DFT results

NaCeIn2Br6 [R3] was studied in HSE06, where its sizes of the largest moments within atomic spheres (Ce) equals 0.99 μB.
Ba₃Al₆Si₂O₁₆ [C2] was studied in r2SCAN, where its density equals 3.63 g/cm³ and its cohesive energy equals 6.31 eV/atom.
Au6In2Sn [C2/m] was studied in r²SCAN+SOC, where its volume equals 20 Å³ per atom.
BaMoTeO5F2 [P21/c] was studied in r²SCAN with spin–orbit coupling, where its valence spin splitting equals 0.00 meV, its valence spin splitting coefficient α equals 0.00 eV Å, its conduction spin splitting equals 0.00 meV and its conduction spin splitting coefficient α equals 0.00 eV Å.
Within DD-RSH-CAM, an Oᵢ center in Sb₂(SO₄)₃ [P2₁/c] is found to have a transition level above valence band (+2/0) of 2.50 eV, a transition level below conduction band (+2/0) of 4.73 eV, a transition level above valence band (0/-2) of 2.64 eV and a transition level below conduction band (0/-2) of 4.58 eV.
C₆H₁₆N₂O₇P₂Zn [P1̄] was studied in r²SCAN+rVV10, where its mean electron effective mass equals 1.20 electron masses.
Within r2SCAN, spinel AgInCr₄S₈ is found to have a shear modulus of 34.9 GPa, a Young's modulus of 92.5 GPa, a Poisson ratio of 0.33, a density of 4.24 g/cm³, a hydrostatic bulk modulus of 88.3 GPa and a universal anisotropy index of 0.45.
RbLiGa₂Cl₈ [R3̄] was studied in r²SCAN+rVV10 shifted to the HSE06 gap, where its refractive index at 589 nm (across c) equals 1.74 and its refractive index at 589 nm (along c) equals 1.73.